Simulation summary

## monoclinic Rb$_{2}$SiOSe$_{2}$ [No. 12]
r2SCAN+rVV10 results
4p orbital population per Se atom (occupied states): 4.9
normalized first moment of the occupied Se 4p projected density of states about the VBM: -1.05 eV